Simulation summary

Pt5CuZn4 (P4/mmm, No. 123)
functional: r2SCAN
cell volume: 140.6 Å³
number of atoms in the cell: 10

Rb2CaSnO4 (Pbcm, No. 57)
functional: r2SCAN+rVV10
unit-cell volume: 501.8 Å³
number of atoms in the cell: 32

ordered Sn0.5Si0.5C (Pmm2, No. 25)
functional: r2SCAN
cell volume V: 63.01 Å³
number of atoms in the cell: 4
volume per atom: 15.75 Å³

ZrTa5N6 (C2/m, No. 12)
functional: PBEsol
cell volume: 256.5 Å³
number of atoms in the cell: 24

Sc4AuSnO (Cmcm, No. 63)
functional: r2SCAN
unit-cell volume (Z = 4): 543.2 Å³

wolframite InTaO4 (P2/c)
functional: r2SCAN
unit cell volume: 145.3 Å³
number of atoms in the cell: 12

IrAg3 (Pnnm, No. 58)
functional: PBE
unit cell volume: 134.0 Å³
number of formula units Z: 2

Sn2Te3 (R-3m, No. 166)
functional: rVV10
unit-cell volume (hexagonal axes): 1012 Å³
number of atoms in the cell: 30